Simulation summary

Crystal; Space group; Case; Method; Result
GaSe0.25S0.75; P63/mmc; random alloy; r²SCAN+rVV10; "mean nearest-neighbour Ga–Se distance 2.44 Å; mean nearest-neighbour Ga–S distance 2.33 Å"
Ba0.7Ca1.3CuO3; #71; random solid solution; r²SCAN; "mean nearest-neighbour Ba–O distance 2.67 Å; mean nearest-neighbour Ca–O distance 2.51 Å"
Ca4Bi0.467Sb1.533O; I4/mmm; random alloy; r²SCAN+rVV10; "mean nearest-neighbour Ca–Bi distance 3.31 Å; mean nearest-neighbour Ca–Sb distance 3.28 Å"